First-principles data

| Formula | Space group | Theory | Conventional cell volume [Å³] | Number of formula units Z |
|---|---|---|---|---|
| Ag2Y3 | Cmmm | r²SCAN | 267.4 | 2 |
| BiCuOSe | P4/nmm | PET-OMat-S (machine-learned potential) | 141.9 | 2 |